Computed values

Pt3S2Se2Te2 (C2/m) | DFT-PBEsol | minimum distance between any two atoms: 2.370 Å
monoclinic lead copper fluoride (PbCuF<sub>4</sub>) (C2/m) | DFT-PBEsol | minimum distance between any two atoms: 1.903 Å